- HgNi$_{2}$I$_{6}$ in P$\bar{3}$1m, no. 162: r²SCAN+U+rVV10 m$_{e}$* 11.00 m_e
- FrSeO$_{2}$Cl in P2$_{1}$/m, no. 11: r²SCAN+rVV10 m$_{e}$* 0.67 m_e
- Rb$_{2}$NaP in P6$_{3}$/mmc, no. 194: DFT (PBEsol) m$_{e}$* 0.12 m_e
- Li$_{3}$YBr$_{6}$ in C2, no. 5: r²SCAN+rVV10 m$_{e}$* 1.50 m_e
- Al$_{2}$TeO$_{6}$ in P321, no. 150: r2SCAN meta-GGA m$_{e}$* 0.48 m_e
- Sn$_{2}$SBrCl in P2/c, no. 13: r²SCAN+rVV10 m$_{e}$* 0.35 m_e
- CuRh$_{2}$O$_{6}$ in Pmn2$_{1}$, no. 31: r2SCAN meta-GGA m$_{e}$* 2.10 m_e
- Na$_{2}$GaAlO$_{4}$ in I$\bar{4}$, no. 82: r2SCAN meta-GGA m$_{e}$* 0.40 m_e
- PtAu$_{2}$F$_{8}$ in P$\bar{1}$, no. 2: r²SCAN+rVV10 m$_{e}$* 2.40 m_e
- Rb2MnSe2 in Ibam: r²SCAN+rVV10 m$_{e}$* 0.36 m_e
- Hg2MgZn3S6 in Cm: r2SCAN meta-GGA m$_{e}$* 0.16 m_e
- pucherite (BiVO$_{4}$): DFT (PBEsol) m$_{e}$* 1.36 m_e
- MgTeO$_{4}$ in P2/c, no. 13: r2SCAN meta-GGA m$_{e}$* 0.40 m_e
- KZnRhF6 in Imma: r2SCAN meta-GGA m$_{e}$* 3.00 m_e
- rhombohedral Bi$_{2}$Te$_{3}$: HSE06 with spin–orbit coupling m$_{e}$* 0.16 m_e; vs observed: electron mass = 0.58 m_e (tetradymite, density-of-states)
- SrIn$_{4}$Se$_{7}$ in Pmn2$_{1}$, no. 31: r²SCAN+rVV10 m$_{e}$* 0.21 m_e